DFT results

| crystal | symmetry | theory | result |
|---|---|---|---|
| Hf₃N₄ (hafnium(IV) nitride) | Pnma | PET-MAD-S 1.6+D3(BJ) (machine-learned potential) | cell volume 333.8 Å³; number of formula units Z 4 |
| DyNiZn | P6̄2m | r2SCAN | cell volume (Z = 3) 156.5 Å³ |
| ScCu2Zn | Fm-3m | HISS | cell volume 237.9 Å³; number of atoms in the cell 16 |
| SbB₃N₄ | P4̄m2 | r2SCAN | cell volume 65.59 Å³; number of formula units Z 1 |
| Mo2RuNi | Pmm2 | optB86b-vdW | cell volume 55.36 Å³; number of formula units Z 1 |
| Pt5Au3 | I4/mmm | EAM (force field) | cell volume (16 atoms) 266.3 Å³ |
| GdAu4Al8Si | I4/mmm | PBE+U | cell volume 1049 Å³; number of atoms in the cell 56; volume per atom 18.73 Å³ |
| ordered Ga₀.₈Al₀.₂P | I4̄m2 | GFN1-xTB (tight binding) | cell volume (20 atoms) 445.5 Å³; volume per atom 22.27 Å³ |
| Mg₃W₂TeO₁₂ | P2/c | r2SCAN | cell volume 394.9 Å³; number of formula units Z 2; volume per atom 10.97 Å³ |
| LaGaSn | P3m1 | r2SCAN | cell volume (Z = 1) 81.36 Å³ |
| Sr₂AuO₄ | I4/mmm | r2SCAN | cell volume (Z = 2) 207.2 Å³ |
| RbHS (rubidium hydrosulfide) | P2₁/m | HSE06 | cell volume 163.4 Å³; number of atoms in the cell 6; volume per atom 27.24 Å³ |
| BaIn | Cmcm | r2SCAN+rVV10 | cell volume 325.0 Å³; number of formula units Z 4 |
| ordered Rb₁.₅K₀.₅Se | P4̄m2 | HSE06 | cell volume 254.1 Å³; number of atoms in the cell 6 |
| SrCaSn₂S₄ | P2/m | r2SCAN+SOC | cell volume 203.1 Å³; number of formula units Z 1; volume per atom 25.39 Å³ |
| BaHfN₂ | I4̄2d | PBE | cell volume 311.4 Å³; number of formula units Z 4 |